{"formula": "As2 C3 Zr5", "sg": "R-3m", "xc": "DFT-PBEsol", "density [g/cm³]": 6.96, "energy above competing phases [meV/atom]": 8, "states at Fermi level [per eV per atom]": 0.62}
{"formula": "ordered FeAl0.5Ga1.5", "sg": "C2", "xc": "DFT-r2SCAN", "density [g/cm³]": 7.140, "mean distance to the nearest neighbour [Å]": 2.540, "lattice constant a [Å]": 4.654, "lattice constant b [Å]": 8.112, "lattice constant c [Å]": 4.734, "β of the conventional cell [°]": 115.1}
{"formula": "B4 La1 Re1", "sg": "Pbam", "xc": "r²SCAN+rVV10", "density [g/cm³]": 9.05, "energy above competing phases [meV/atom]": 65, "cohesive energy [eV/atom]": 6.74, "states at Fermi level [per eV per atom]": 0.20}
{"formula": "Y2NiBeSi2", "sg": "Pmm2", "xc": "DFT-r2SCAN", "density [g/cm³]": 4.66, "energy above competing phases [meV/atom]": 17, "cohesive energy [eV/atom]": 5.10, "states at Fermi level [per eV per atom]": 0.47}
{"formula": "Ag1 Si1 Ta3", "sg": "P2_1/m", "xc": "DFT-r2SCAN", "density [g/cm³]": 13.39, "energy above competing phases [meV/atom]": 84, "cohesive energy [eV/atom]": 6.58, "states at Fermi level [per eV per atom]": 0.39}
{"formula": "Ta0.95Ba0.05O2.43 glass", "xc": "r²SCAN+rVV10", "remark": "a learned potential made the glass", "density [g/cm³]": 7.405, "Young's modulus [GPa]": 87.575, "mean coordination of the cations": 5.859, "mean bond length [Å]": 2.030, "formation energy [eV/atom]": -3.049}
{"formula": "F2 O4 Sb1 Ta1", "sg": "C2/m", "xc": "DFT-r2SCAN", "density [g/cm³]": 5.70, "cohesive energy [eV/atom]": 5.43}
{"formula": "Si0.66Mg0.34O1.66 glass", "xc": "r²SCAN+rVV10", "remark": "a learned potential made the glass", "density [g/cm³]": 2.570, "Young's modulus [GPa]": 85.248, "mean coordination of the cations": 4.286, "mean bond length [Å]": 1.778, "formation energy [eV/atom]": -2.959}
{"formula": "Ge0.35Te0.26Se0.21Ga0.18 glass", "xc": "r²SCAN+rVV10", "remark": "a learned potential made the glass", "density [g/cm³]": 5.15}
{"formula": "Te0.55As0.45 glass", "xc": "a learned potential", "density [g/cm³]": 5.396, "number density [atoms/nm³]": 31.275, "mean coordination": 2.623}
{"formula": "Au2 Ba2 Pd1", "sg": "Cmcm", "xc": "DFT-r2SCAN", "density [g/cm³]": 8.66, "energy above competing phases [meV/atom]": 14, "cohesive energy [eV/atom]": 3.75, "states at Fermi level [per eV per atom]": 0.32}
{"formula": "Be2ZrTiTe2", "sg": "Amm2", "xc": "r²SCAN+rVV10", "density [g/cm³]": 5.84, "energy above competing phases [meV/atom]": 68, "cohesive energy [eV/atom]": 4.57, "states at Fermi level [per eV per atom]": 0.27}
{"formula": "Al1 Li1 S4 Si1", "sg": "Pc", "xc": "DFT-r2SCAN", "density [g/cm³]": 2.13, "energy above competing phases [meV/atom]": 19, "cohesive energy [eV/atom]": 4.24}
{"formula": "Be4 Cu1", "sg": "P2_1/m", "xc": "DFT-r2SCAN", "density [g/cm³]": 3.83, "energy above competing phases [meV/atom]": 42, "cohesive energy [eV/atom]": 3.87, "states at Fermi level [per eV per atom]": 0.19}
{"formula": "Ag1 Ge1 Si1 Te4", "sg": "P1", "xc": "r²SCAN+rVV10", "density [g/cm³]": 5.66, "energy above competing phases [meV/atom]": 43, "cohesive energy [eV/atom]": 3.18, "states at Fermi level [per eV per atom]": 0.05}
{"formula": "amorphous Ge26Si7Te67", "xc": "r²SCAN+rVV10", "remark": "a learned potential made the glass", "density [g/cm³]": 5.15}
{"formula": "O6 Sr1 W2", "sg": "P4/mmm", "xc": "DFT-r2SCAN", "density [g/cm³]": 7.78, "cohesive energy [eV/atom]": 6.45, "states at Fermi level [per eV per atom]": 0.275}
{"formula": "Al1 Mn6 Ta5", "sg": "Immm", "xc": "DFT-r2SCAN", "density [g/cm³]": 12.6}
{"formula": "Hf1 La1 Se5 Y1", "sg": "P2_12_12_1", "xc": "r²SCAN+rVV10", "density [g/cm³]": 6.97, "energy above competing phases [meV/atom]": 22, "cohesive energy [eV/atom]": 5.59}
{"formula": "Hg1 P1 Pt5", "sg": "P4/mmm", "xc": "DFT-r2SCAN", "density [g/cm³]": 18.00, "energy above competing phases [meV/atom]": -5, "cohesive energy [eV/atom]": 4.86, "states at Fermi level [per eV per atom]": 0.39}
{"formula": "amorphous Hf80Al20 oxynitride with 48% N", "xc": "r²SCAN+rVV10", "remark": "a learned potential made the glass", "density [g/cm³]": 9.01}
{"formula": "zinc-blende GaP", "sg": "F-43m", "observed": "density 4130 kg/m³ (cubic -43m)", "xc": "DFT-r2SCAN", "density [g/cm³]": 4.13, "energy above competing phases [meV/atom]": -465}
{"formula": "Al0.76B0.24Ox glass", "xc": "r²SCAN+rVV10", "remark": "a learned potential made the glass", "density [g/cm³]": 2.896, "Young's modulus [GPa]": 134.849, "mean coordination of the cations": 4.238, "mean bond length [Å]": 1.735, "formation energy [eV/atom]": -3.036}
{"formula": "Sn0.37Ga0.35In0.28Ox glass", "xc": "r²SCAN+rVV10", "remark": "a learned potential made the glass", "density [g/cm³]": 6.28}